Computed values

Calculations on W3Mo [R-3m] with r2SCAN yield an average volume of tungsten atoms by Bader partitioning of 16.2 Å3 and an average volume of molybdenum atoms by Bader partitioning of 14.8 Å3.